Computed values

Crystal	Space group	Case	Theory	Remark	Result
Ta4AlC2As	P-6m2	-	r²SCAN	-	ωp 4.59 eV; rms Fermi velocity ⟨v_F²⟩^(1/2) 5.97 ×10⁵ m/s; interconnect figure of merit ρλ 15.1 ×10⁻¹⁶ Ω m²; ωp,min 2.19 eV; largest intraband plasma frequency 5.40 eV; resistivity–mean free path product along the best axis 10.9 ×10⁻¹⁶ Ω m²
Sr2Pt2Sb	C2/c	-	r2SCAN+rVV10	-	bulk modulus B 76 GPa
SrBi2Al2O7	R32	-	MACE-MPA-0 (machine-learned potential)	without LO-TO splitting	highest Γ-point phonon frequency 852 cm-1
Sr2GeO4	P21/c	(011) surface, ending in O over O, O and Ge	r²SCAN	-	offset of occupied surface levels above the VB edge 0.48 eV; empty surface state depth below EC 0.35 eV; direction-averaged surface stress (tensile positive) -0.2 N/m